First-principles data

Task: estimate the r2SCAN+rVV10 result for orthorhombic Au2NiLa5 [No. 55].
Answer: total magnetic moment per formula unit 0.00 μB

Q: What does r²SCAN give for monoclinic Fe2Mn2SiP [No. 11] (remark: the magnetic order is undecided)?
A: The total magnetic moment per formula unit is 9.11 μB.

Q: What does GGA-PBEsol give for rhombohedral NdOF (remark: other calculations of this phase find no net moment)?
A: The total magnetic moment per formula unit is 3.0 μB.

Task: estimate the r²SCAN result for tetragonal Zn2Ca3Eu [No. 99] (remark: another spin order may be lower).
Answer: total magnetic moment per formula unit 7.37 μB

Q: What does r²SCAN give for triclinic Hf3Y4O12 [No. 2]?
A: The total magnetic moment per formula unit is 0.00 μB.

Task: estimate the r²SCAN result for tetragonal Co2ZrB2 [No. 139].
Answer: total magnetic moment per formula unit 0.00 μB

Q: What does vdW-DF3-opt2 give for rhombohedral SrBaF4 [No. 166]?
A: The total magnetic moment per formula unit is 0.00 μB.

Q: What does r²SCAN give for La9Co2In3 [P-3m1]?
A: The total magnetic moment per formula unit is 0.00 μB.

Q: What does PBEsol+SOC give for tetragonal Al2CoRu2 [No. 139] (remark: another spin order may be lower)?
A: The total magnetic moment per formula unit is 2.68 μB.

Q: What does r2SCAN+U give for tetragonal CoNiKF6 [No. 131]?
A: The total magnetic moment per formula unit is 0.00 μB.

Task: estimate the r2SCAN+rVV10 result for β-HfNBr.
Answer: total magnetic moment per formula unit 0.00 μB

Q: What does GGA-PBEsol give for YPtGe2 [Immm]?
A: The total magnetic moment per formula unit is 0.00 μB.